Calculated properties

Task: estimate the r2SCAN+rVV10 result for monoclinic TaSCl3 (C2/m, monoclinic).
Answer: enthalpy of formation -1.44 eV/atom

Task: estimate the PET-MAD-S 1.6 (machine-learned potential) result for rhombohedral MgGeN2 (R3m, rhombohedral).
Answer: enthalpy of formation -0.54 eV/atom